Calculations on tetragonal YBi2Cu2O4Se2 (I4/mmm, No. 139) with r2SCAN+rVV10 yield a thermal pressure at 300 K (a) of 3.5 MPa/K, a thermal pressure at 300 K (b) of 3.5 MPa/K and a thermal pressure at 300 K (c) of 2.0 MPa/K.
With r²SCAN, we obtain for Nb10Si6C (P-31m) a thermal pressure at 300 K (a) of 3.5 MPa/K, a thermal pressure at 300 K (b) of 3.5 MPa/K and a thermal pressure at 300 K (c) of 4.6 MPa/K.